First-principles data

Q: What does PBEsol give for Ti2Ni3Cu3 (space group R32)?
A: The volume of the conventional unit cell (hexagonal axes) is 289.1 Å³ and the number of formula units Z is 3.